[PET-MAD-S 1.6 (machine-learned potential)] TiMoGeSi3 (C2): cell volume V (Z = 2) = 167.0 Å³
[DFT-r2SCAN] Li4RbBr5 (I-4): cell volume = 579.0 Å³, number of formula units Z = 2
[vdW-DF-cx] CuAuSrSi2 (F222): unit-cell volume (Z = 4) = 366.8 Å³
[r2SCAN+rVV10] HgSn3SbAs (P21/m): unit cell volume (Z = 2) = 316.8 Å³
[vdW-DF-cx] AuAg9InSb (Pm): volume of the unit cell = 217.2 Å³, number of atoms in the cell = 12, volume per atom = 18.10 Å³
[DFT-r2SCAN] AgCuPd4 (P4/mmm): conventional cell volume = 88.32 Å³, number of atoms in the cell = 6
[HSEsol+SOC] MoTiCN (P4mm): cell volume V = 76.95 Å³, number of atoms in the cell = 8
[DFT-PBEsol] hcp Mn (P63/mmc): cell volume (2 atoms) = 20.63 Å³
[DFT-PBEsol] Cu4Pd3 (Fmmm) (remark: doubtful: it relaxed to a cell whose proportions differ from the given one's by over 8%): unit cell volume = 357.2 Å³, number of formula units Z = 4
[DFT-r2SCAN] W2ZrHf3N6 (R3): unit-cell volume (hexagonal axes) = 407.6 Å³, number of atoms in the cell = 36
[DFT-HSE06] Na2BaGeSSe3 (Cm): cell volume V (Z = 2) = 437.8 Å³, volume per atom = 27.36 Å³
[DFT-PBEsol] Ca2Pd6Sb3 (P-62m): unit-cell volume = 223.3 Å³, number of formula units Z = 1, volume per atom = 20.30 Å³